Computed values

α-quartz GeO₂ (P3₂21)
functional: SevenNet-l3i5+D3(BJ) (machine-learned potential)
conventional cell volume (Z = 3): 123.9 Å³

Nb₈CuNi₃Ga₁₂ (R3̄m)
functional: r²SCAN
conventional cell volume (hexagonal axes, 72 atoms): 1052 Å³

RbPSe₆ (Pca2₁)
functional: GGA-PBE
conventional cell volume: 1031 Å³
number of formula units Z: 4

Ca3In (Fm-3m)
functional: MACE-MPA-0 (machine-learned potential)
conventional cell volume: 510.5 Å³
number of formula units Z: 4
volume per atom: 31.91 Å³